Calculated properties

Compound; Symmetry; Method; Contrast of the reflectance between polarisations at 555 nm [points]
NbY4N5; C2/m; DFT-r2SCAN; 8